{"formula": "L1₁-ordered PtCu", "xc": "r²SCAN", "density [g/cm³]": 15.68, "E_compound − E_competing phases [meV atom⁻¹]": -21, "total density of states (TDOS) at E_F [per eV per atom]": 0.37, "observed": "PtCu (hongshiite, R-3m): density = 15.75 g/cm³"}
{"formula": "ErCl3", "sg": "Pnma, orthorhombic", "xc": "r²SCAN", "density [g/cm³]": 4.66, "E_compound − E_competing phases [meV atom⁻¹]": 56, "observed": "ErCl3 (monoclinic, C2/m): density = 3.77 g/cm³ (298 K, X-ray density)"}
{"formula": "K2TiO2F2", "sg": "Imm2, orthorhombic", "xc": "r2SCAN+rVV10", "density [g/cm³]": 3.25, "cohesive energy (E_coh) [eV per atom]": 5.17}
{"formula": "LaB2", "sg": "P6/mmm, hexagonal", "xc": "r²SCAN", "density [g/cm³]": 6.42, "E_compound − E_competing phases [meV atom⁻¹]": 258, "cohesive energy (E_coh) [eV per atom]": 5.70, "total density of states (TDOS) at E_F [per eV per atom]": 0.59}
{"formula": "YZr2", "sg": "P6/mmm", "xc": "GGA-PBEsol", "density [g/cm³]": 6.12, "total density of states (TDOS) at E_F [per eV per atom]": 1.02}
{"formula": "HoAg2Tl", "sg": "Fm-3m, cubic", "xc": "GGA-PBEsol", "density [g/cm³]": 11.84, "total density of states (TDOS) at E_F [per eV per atom]": 0.33}
{"formula": "cinnabar (HgS)", "sg": "P3_121, trigonal", "xc": "r2SCAN+rVV10", "density [g/cm³]": 8.11, "cohesive energy (E_coh) [eV per atom]": 2.15, "observed": "density = 8.1 g/cm³ (cinnabar); HgS (phase not stated): cohesive energy = 398.3 kJ/mol (enthalpy of atomisation at 298 K)"}
{"formula": "SrPt3In2", "sg": "P6mm, hexagonal", "xc": "r²SCAN", "density [g/cm³]": 11.80, "cohesive energy (E_coh) [eV per atom]": 4.72, "total density of states (TDOS) at E_F [per eV per atom]": 0.254}
{"formula": "τ-MnAl", "sg": "P4/mmm, tetragonal", "xc": "r²SCAN", "density [g/cm³]": 4.90, "E_compound − E_competing phases [meV atom⁻¹]": -66, "cohesive energy (E_coh) [eV per atom]": 3.73, "total density of states (TDOS) at E_F [per eV per atom]": 0.36, "observed": "MnAl (τ (L1_0), P4/mmm): density = 5.2 g/cm³"}
{"formula": "half-Heusler YPdSb", "sg": "F-43m, cubic", "xc": "r²SCAN", "density [g/cm³]": 7.41, "E_compound − E_competing phases [meV atom⁻¹]": -141, "cohesive energy (E_coh) [eV per atom]": 4.83}
{"formula": "Ba2Si", "sg": "Pnma, orthorhombic", "xc": "r²SCAN", "density [g/cm³]": 4.34, "E_compound − E_competing phases [meV atom⁻¹]": -42, "cohesive energy (E_coh) [eV per atom]": 3.36}
{"formula": "Pa3Sb4", "sg": "I-43d, cubic", "xc": "GGA-PBEsol", "density [g/cm³]": 10.67, "total density of states (TDOS) at E_F [per eV per atom]": 2.08}
{"formula": "MnRu", "sg": "P6_3/mmc, hexagonal", "xc": "GGA-PBE", "density [g/cm³]": 9.99, "E_compound − E_competing phases [meV atom⁻¹]": 49, "cohesive energy (E_coh) [eV per atom]": 5.29, "total density of states (TDOS) at E_F [per eV per atom]": 0.97}
{"formula": "SrNbMo2Te3", "sg": "Pm", "xc": "r²SCAN", "density [g/cm³]": 6.92, "E_compound − E_competing phases [meV atom⁻¹]": 30, "cohesive energy (E_coh) [eV per atom]": 4.55, "total density of states (TDOS) at E_F [per eV per atom]": 0.12}
{"formula": "Ba4HgZnP4", "sg": "Cm", "xc": "r2SCAN+rVV10", "density [g/cm³]": 5.19, "cohesive energy (E_coh) [eV per atom]": 3.59}
{"formula": "CuScSe2", "sg": "P3m1, trigonal", "xc": "GGA-PBE", "density [g/cm³]": 5.20, "E_compound − E_competing phases [meV atom⁻¹]": 16, "cohesive energy (E_coh) [eV per atom]": 4.32, "observed": "CuScSe2 (trigonal, P-3): density = 5.39 g/cm³ (X-ray)"}
{"formula": "Mn3Ge2Sb", "sg": "Cmcm, orthorhombic", "xc": "r²SCAN", "density [g/cm³]": 6.68, "E_compound − E_competing phases [meV atom⁻¹]": 39, "cohesive energy (E_coh) [eV per atom]": 3.47, "total density of states (TDOS) at E_F [per eV per atom]": 0.34}
{"formula": "Ti9Sn2B4S5", "sg": "P3m1, trigonal", "xc": "GGA-PBE", "density [g/cm³]": 5.23, "E_compound − E_competing phases [meV atom⁻¹]": 25, "cohesive energy (E_coh) [eV per atom]": 5.82, "total density of states (TDOS) at E_F [per eV per atom]": 0.30}
{"formula": "KNaIn2Te4", "sg": "I422", "xc": "GGA-PBEsol", "density [g/cm³]": 5.26}
{"formula": "SrIr2SnAs", "sg": "P4/nmm, tetragonal", "xc": "r²SCAN", "density [g/cm³]": 11.02, "E_compound − E_competing phases [meV atom⁻¹]": 58, "cohesive energy (E_coh) [eV per atom]": 5.02, "total density of states (TDOS) at E_F [per eV per atom]": 0.58}
{"formula": "CoRh3", "sg": "P63/mmc", "xc": "r²SCAN", "density [g/cm³]": 11.54, "E_compound − E_competing phases [meV atom⁻¹]": 7, "cohesive energy (E_coh) [eV per atom]": 5.26, "total density of states (TDOS) at E_F [per eV per atom]": 0.78}
{"formula": "rock-salt PbTe", "xc": "r²SCAN", "density [g/cm³]": 7.96, "E_compound − E_competing phases [meV atom⁻¹]": -297, "cohesive energy (E_coh) [eV per atom]": 3.05, "observed": "density = 8.219 g/cm³ (NaCl-type), cohesive energy = 465 kJ/mol (heats of formation)"}
{"formula": "LaTiO3F", "sg": "Cmc21", "xc": "r²SCAN", "density [g/cm³]": 5.51, "E_compound − E_competing phases [meV atom⁻¹]": 42, "cohesive energy (E_coh) [eV per atom]": 6.74}
{"formula": "Li3BeH5", "sg": "Fm-3m, cubic", "xc": "r²SCAN", "density [g/cm³]": 0.76, "E_compound − E_competing phases [meV atom⁻¹]": 46, "cohesive energy (E_coh) [eV per atom]": 2.58}